Simulation summary

Sc2RuPt3Si4 [P-4m2]
functional: DFT (r2SCAN)
plasma energy ħω_p: 3.85 eV
rms Fermi velocity ⟨v_F²⟩^(1/2): 5.31 ×10⁵ m/s
ρ0λ product: 17.9 ×10⁻¹⁶ Ω m²
lowest plasma frequency ωp: 2.46 eV
Drude plasma energy (maximum over directions): 4.39 eV
best-axis ρλ: 13.7 ×10⁻¹⁶ Ω m²

Li2AgPb [F-43m]
functional: DFT (r2SCAN)
plasma energy ħω_p: 6.47 eV
rms Fermi velocity ⟨v_F²⟩^(1/2): 10.7 ×10⁵ m/s
ρ0λ product: 12.8 ×10⁻¹⁶ Ω m²

Zr2RhPt3Si4 [P-4m2]
functional: DFT (r2SCAN)
plasma energy ħω_p: 2.58 eV
rms Fermi velocity ⟨v_F²⟩^(1/2): 4.16 ×10⁵ m/s
ρ0λ product: 35.9 ×10⁻¹⁶ Ω m²
lowest plasma frequency ωp: 1.97 eV
Drude plasma energy (maximum over directions): 2.83 eV
best-axis ρλ: 28.8 ×10⁻¹⁶ Ω m²

Pd3PtCu [P21/m]
functional: DFT (r2SCAN)
plasma energy ħω_p: 3.69 eV
rms Fermi velocity ⟨v_F²⟩^(1/2): 2.71 ×10⁵ m/s
ρ0λ product: 12.9 ×10⁻¹⁶ Ω m²
lowest plasma frequency ωp: 3.29 eV
Drude plasma energy (maximum over directions): 4.13 eV
best-axis ρλ: 9.76 ×10⁻¹⁶ Ω m²